DFT (r2SCAN) run on Sr3Nb2CS4 (#65) finished: magnetic moment = 0.00 Bohr magnetons per atom
r2SCAN+U run on RbCuCoO2 (P21) (remark: the magnetic order is undecided) finished: magnetic moment = 0.07 Bohr magnetons per atom
r2SCAN+rVV10 run on Rb4TlNp3Se8 (R-3m) finished: magnetic moment = 0.00 Bohr magnetons per atom
DFT (r2SCAN) run on Hf5Si4 (#92) finished: magnetic moment = 0.00 Bohr magnetons per atom
DFT (r2SCAN) run on K4NaU3O12 (Im-3m) finished: magnetic moment = 0.05 Bohr magnetons per atom
DFT (LDA) run on CoCuAl (#74) finished: magnetic moment = 0.27 Bohr magnetons per atom
HSEsol run on La16In14SnRuO48 (#2) finished: magnetic moment = 0.00 Bohr magnetons per atom
r2SCAN+rVV10 run on CuRuBr6 (#12) finished: magnetic moment = 0.25 Bohr magnetons per atom
PBEsol+SOC run on Co4Rh (I4/m) finished: magnetic moment = 1.53 Bohr magnetons per atom
DFT (r2SCAN) run on Sr3Os2O9 (#166) finished: magnetic moment = 0.00 Bohr magnetons per atom
DFT (r2SCAN) run on MgAl10O16 (#10) finished: magnetic moment = 0.00 Bohr magnetons per atom
DFT (r2SCAN) run on Li2Mo3S4 (#1) finished: magnetic moment = 0.00 Bohr magnetons per atom
DFT (r2SCAN) run on VPd3Au12 (P4/mmm) finished: magnetic moment = 0.00 Bohr magnetons per atom
r2SCAN+U+rVV10 run on KMnPuCl6 (#163) finished: magnetic moment = 0.00 Bohr magnetons per atom
DFT (r2SCAN) run on Cu2Si (#189) finished: magnetic moment = 0.00 Bohr magnetons per atom
r2SCAN+U run on AgCdMnCl6 (#163) finished: magnetic moment = 0.44 Bohr magnetons per atom